DFT results

[optB88-vdW] Cd₂AsI (R3m): unit cell volume (hexagonal axes, Z = 3) = 396.7 Å³, volume per atom = 33.06 Å³
[r2SCAN] HfTaCP (P63mc): unit-cell volume = 113.4 Å³, number of formula units Z = 2
[r2SCAN+rVV10] LaOTe₂ (Cmcm): unit cell volume (Z = 4) = 427.0 Å³
[r2SCAN+rVV10] ThAsPo (P4/nmm): volume of the conventional unit cell (Z = 2) = 171.2 Å³
[r2SCAN+rVV10] Sb2Te2S (Pnma): cell volume = 599.8 Å³, number of formula units Z = 4
[PET-OMat-S (machine-learned potential)] Mg₃IrAu₂ (P4/mmm): cell volume (Z = 1) = 102.0 Å³
[r2SCAN] YSc2N3 (C2/m): volume of the conventional unit cell = 299.5 Å³, number of formula units Z = 4, volume per atom = 12.48 Å³
[r2SCAN] Ti4PbC3 (R-3m): volume of the conventional unit cell (hexagonal axes) = 613.0 Å³, number of formula units Z = 6, volume per atom = 12.77 Å³
[MACE-MPA-0 (machine-learned potential)] Ni₂GeSi (Pmc2₁): cell volume = 102.9 Å³, number of formula units Z = 2
[MACE-MPA-0 (machine-learned potential)] Ge₃C (R3m): cell volume V (hexagonal axes, Z = 3) = 203.0 Å³
[r2SCAN] LiVMoO₆ (P2/m): unit-cell volume = 210.2 Å³, number of formula units Z = 2
[r2SCAN] CaMg₂P₂ (I4/mmm): unit-cell volume = 213.9 Å³, number of formula units Z = 2